Simulation summary

Q: What does PBEsol+DMFT at 600 K with a fixed double counting give for Ni3Ga (space group Pm-3m)?
A: The magnetic-ion contribution to the states at the poorer edge of the DMFT gap (0 if there is no gap or a wide band sets it) is 0.00 % and the electronic heat capacity coefficient by DMFT is 22.64 mJ/(mol K²).
Experiment gives it a Sommerfeld coefficient of 24 mJ/(mol K²) (Cu3Au type).

Q: What does PBEsol+DMFT give for Co3Ga2Al2 (0001) (space group No. 166) (19.2 Å thin film)?
A: The electronic specific heat coefficient is 17.899 mJ/(mol K²).